DFT results

PtNiGa (C2/m); MACE-MPA-0 (machine-learned potential); cell volume (12 atoms): 163.4 Å³
Ba₃Ir₄In₄ (I-43m); r2SCAN; unit cell volume (22 atoms): 569.6 Å³